Calculated properties

Crystal, Space group, Theory, Result
CdScAsSe, R3m, r2SCAN meta-GGA, lowest optical phonon at the zone centre (negative if imaginary) 38.71 cm⁻¹; mean electronic relative permittivity 7.094; long-wavelength refractive index (mean over directions) 2.663; birefringence (extraordinary less ordinary index) 0.133
Sn6SSe4Te, P3m1, r2SCAN meta-GGA, lowest optical phonon at the zone centre (negative if imaginary) 26.40 cm⁻¹